First-principles data

ScWN3 in P21/m; HSE06; calculated band-gap energy: 2.10 eV
Tl4PuS4 in C2/m, no. 12; r2SCAN+rVV10; average volume per atom: 27.6 A^3/atom
KCu7S4 in P1; r2SCAN; electron effective mass: 0.39 m0
CoPt6Ge in Fmmm; r2SCAN; resistivity–mean free path product along the worst axis: 22.6 ×10⁻¹⁶ Ω m²
CdAlAsSe in R3m, no. 160, As-on-Se antisite; r2SCAN+rVV10 with HSE06 band edges (remark: further charges may be stable); (-/0) acceptor level above the valence band: 0.70 eV; (-/0) acceptor level below the conduction band: 1.30 eV
SrZnBe2F8 in C2/m, no. 12; r2SCAN; 3d orbital population per Zn atom (occupied states): 10; centre of gravity of the occupied Zn 3d states with respect to the top of the valence band: -2.37 eV; 2p orbital population per F atom (occupied states): 5.7; centre of gravity of the occupied F 2p states with respect to the top of the valence band: -2.36 eV
Rb3NaU3S8 in R-3m, no. 166; r2SCAN+rVV10; local magnetic moment on U: 1.92 Bohr magnetons
Lu3ScS3O4 in Amm2, no. 38; r2SCAN; average volume per atom: 15.4 A^3/atom